Simulation summary

| compound | space group | functional | result |
|---|---|---|---|
| HfZrN2 | P63/mmc | DFT (r2SCAN) | conventional cell volume 95.05 Å³; number of formula units Z 2; volume per atom 11.88 Å³ |
| chalcopyrite SnMgAs2 | - | hybrid DFT (HSE06) | cell volume V (16 atoms) 442.8 Å³; volume per atom 27.67 Å³ |
| Ga16CdHg7O32 | P-43m | r2SCAN+rVV10 | cell volume V 649.0 Å³; number of atoms in the cell 56; volume per atom 11.59 Å³ |
| Sn3Cu2Au | C2/m | PET-OMAD-S (machine-learned potential) | cell volume (24 atoms) 471.6 Å³ |
| SnAgFrCl5F | P1 | DFT (r2SCAN) | volume of the conventional unit cell 284.7 Å³; number of atoms in the cell 9 |
| CrCo2Ge | Fm-3m | PET-OMat-S (machine-learned potential) | volume of the unit cell 189.7 Å³; number of formula units Z 4 |
| Al5Hf20NaTe10 | P4/m | r2SCAN+rVV10 | cell volume (Z = 1) 875.2 Å³; volume per atom 24.31 Å³ |
| ZrPbBa2O6 | R-3 | DFT (r2SCAN) | volume of the conventional unit cell (hexagonal axes) 457.5 Å³; number of formula units Z 3; volume per atom 15.25 Å³ |
| NbTiO4 | Pmn21 | DFT (r2SCAN) | volume of the conventional unit cell 133.6 Å³; number of formula units Z 2 |
| CaKBr2I | Pmma | MACE-MPA-0 (machine-learned potential) | cell volume V 407.3 Å³; number of formula units Z 2 |
| PrNaTe2 | Fd-3m | r2SCAN+rVV10 | unit cell volume 2131 Å³; number of formula units Z 16; volume per atom 33.30 Å³ |
| InSbSeTe2 | R3m | PBE+D3(BJ) | conventional cell volume (hexagonal axes, 15 atoms) 434.6 Å³; volume per atom 28.97 Å³ |
| SnSr4SiO8 | F222 | rigid-ion Morse (force field) | unit cell volume (56 atoms) 961.1 Å³ |
| Zn2Bi2PbGe4O14 | C2 | DFT (r2SCAN) | unit cell volume (Z = 2) 626.5 Å³ |
| B1 CaO | - | PBEsol+D4 | unit cell volume (Z = 4) 107.2 Å³ |
| HfNbCN | I-4m2 | DFT (r2SCAN) | unit cell volume (Z = 4) 184.8 Å³; volume per atom 11.55 Å³ |